Simulation summary

AgPS$_{3}$ in C2/m
functional: r2SCAN
percent a-axis strain at 1% volumetric strain: 0.64
percentage b-axis strain at 1% volumetric strain: 0.32
axial strain ε$_{c}$ (%) at a volume strain of 1%: 0.66

AlGd$_{3}$O$_{6}$ in Cmc2$_{1}$
functional: r2SCAN
percent a-axis strain at 1% volumetric strain: 0.36
percentage b-axis strain at 1% volumetric strain: 0.39
axial strain ε$_{c}$ (%) at a volume strain of 1%: 0.25